Calculated properties

According to r2SCAN+rVV10 with HSE06 band edges, CuCl(100) [F-43m] on SrBi2Ta2O9(100) [Cmc21] has a valence band offset of CuCl with respect to SrBi2Ta2O9 of 2.73 eV and a conduction band offset of CuCl with respect to SrBi2Ta2O9 of 1.36 eV.
According to r2SCAN+rVV10 with HSE06 band edges, InP(100) [F-43m] on NaBr(100) [Fm-3m] has a valence band offset of InP with respect to NaBr of 2.77 eV and a conduction band offset of InP with respect to NaBr of -1.19 eV.
According to r2SCAN+rVV10 with HSE06 band edges, PbTe(100) [Fm-3m] on PtS(101) [P42/mmc] has a valence band offset of PbTe with respect to PtS of 0.469 eV.
At the r2SCAN+rVV10 with HSE06 band edges level, ZrO2(101) [P42/nmc] on InSe(0001) [P-6m2] shows a valence band offset of ZrO2 with respect to InSe of -2.22 eV and a conduction band offset of ZrO2 with respect to InSe of 2.38 eV.
At the r2SCAN+rVV10 with HSE06 band edges level, I-4m2 KGa3(112) on Fm-3m MgSe(100) shows a valence band offset of KGa3 with respect to MgSe of 1.84 eV and a conduction band offset of KGa3 with respect to MgSe of -0.182 eV.
According to r2SCAN+rVV10 with HSE06 band edges, CsS(011) [Immm] on CaMg2Sb2(0001) [P-3m1] has a valence band offset of CsS with respect to CaMg2Sb2 of -1.22 eV and a conduction band offset of CsS with respect to CaMg2Sb2 of 0.31 eV.
At the r2SCAN+rVV10 with HSE06 band edges level, KI(110) [Fm-3m] on CuInS2(101) [I-42d] shows a valence band offset of KI with respect to CuInS2 of -1.56 eV and a conduction band offset of KI with respect to CuInS2 of 1.96 eV.
At the r2SCAN+rVV10 with HSE06 band edges level, LaOS(110) [Cmce] on CaAgP(0001) [P-62m] shows a valence band offset of LaOS with respect to CaAgP of -1.24 eV and a conduction band offset of LaOS with respect to CaAgP of 1.13 eV.